PdSi<sub>4</sub>O<sub>9</sub>N<sub>2</sub> [P-1]
functional: r2SCAN+rVV10
total spin moment per formula unit: 0.00 μB

Rb<sub>2</sub>V<sub>2</sub>Br<sub>5</sub>Cl [Amm2]
functional: WC
remark: not the ground state
total spin moment per formula unit: 6.0 μB

Nd<sub>2</sub>GeBr<sub>2</sub> [P-3m1]
functional: r2SCAN+rVV10
remark: 4f moments left out
total spin moment per formula unit: 0.00 μB

CoAs<sub>2</sub>O<sub>6</sub> [P-31m]
functional: LAK
remark: other calculations of this phase find no net moment
total spin moment per formula unit: 3.00 μB

La<sub>2</sub>NSeF [P2<sub>1</sub>/m]
functional: DFT (r2SCAN)
total spin moment per formula unit: 0.00 μB

RbCrSnCl₆ [P312, no. 149]
functional: r2SCAN+U+rVV10
total spin moment per formula unit: 0.00 μB

LaCoC [P21/c]
functional: DFT (r2SCAN)
total spin moment per formula unit: 0.00 μB

Cu₂WBr₆ [R3̄, no. 148]
functional: hybrid DFT (HSE06)
remark: another spin order may be lower
total spin moment per formula unit: 2.00 μB

Ag<sub>2</sub>PbTiO<sub>4</sub> [I-4m2]
functional: DFT-PBE
total spin moment per formula unit: 0.16 μB

RbKCuCl<sub>4</sub> [P2<sub>1</sub>/m]
functional: r2SCAN+rVV10
total spin moment per formula unit: 0.00 μB

La2MnSn [R3m]
functional: LDA (VWN)
remark: not the ground state
total spin moment per formula unit: 2.76 μB

Fe<sub>2</sub>NiPd [I4/mmm]
functional: DFT (r2SCAN)
total spin moment per formula unit: 7.02 μB

LuCo<sub>2</sub>Si<sub>2</sub> [Pbcm]
functional: DFT (r2SCAN)
total spin moment per formula unit: 0.24 μB

CaYCrO<sub>4</sub> [Cmc2<sub>1</sub>]
functional: r2SCAN+U
total spin moment per formula unit: 0.00 μB

VSiCSn [Pmm2]
functional: DFT (r2SCAN)
remark: another spin order may be lower
total spin moment per formula unit: 3.01 μB

WVO4 [Pmn21]
functional: rSCAN
remark: another spin order may be lower
total spin moment per formula unit: 2.06 μB